{"compound": "IrSeI", "space_group": "F-43m", "method": "rev-vdW-DF2", "volume of the unit cell [Å³]": 1301, "number of formula units Z": 16}
{"compound": "Sr2LaBiO6", "space_group": "P21/c", "method": "r2SCAN", "volume of the unit cell [Å³]": 317.8, "number of formula units Z": 2, "volume per atom [Å³]": 15.89}
{"compound": "ZrNb2O5", "space_group": "I-4m2", "method": "r2SCAN", "volume of the unit cell (144 atoms) [Å³]": 1873}
{"compound": "PbBi2S4", "space_group": "R-3m", "method": "r2SCAN", "volume of the unit cell (hexagonal axes, Z = 3) [Å³]": 568.1}
{"compound": "Y3GaAlN5", "space_group": "Cm", "method": "PBEsol", "volume of the unit cell [Å³]": 247.5, "number of atoms in the cell": 20}
{"compound": "K2Hg2BiSb", "space_group": "P-6m2", "method": "WC", "volume of the unit cell (Z = 1) [Å³]": 211.5}
{"compound": "CdMnCl4", "space_group": "Fdd2", "method": "r2SCAN+U", "volume of the unit cell (48 atoms) [Å³]": 1144}
{"compound": "MgIn2Si2", "space_group": "P4mm", "method": "PBEsol", "volume of the unit cell (Z = 1) [Å³]": 124.3}
{"compound": "Ba2PdHg", "space_group": "Amm2", "method": "r2SCAN", "volume of the unit cell (Z = 2) [Å³]": 278.9, "volume per atom [Å³]": 34.86}
{"compound": "Zr2TiRh3", "space_group": "P4/mmm", "method": "PET-OMat-S (machine-learned potential)", "volume of the unit cell [Å³]": 101.0, "number of formula units Z": 1}
{"compound": "rocksalt CuO", "method": "MACE-MPA-0 (machine-learned potential)", "volume of the unit cell (Z = 4) [Å³]": 75.52, "volume per atom [Å³]": 9.440}
{"compound": "Cs2WOBr2Cl3", "space_group": "Fmm2", "method": "PBEsol", "volume of the unit cell [Å³]": 1074, "number of formula units Z": 4}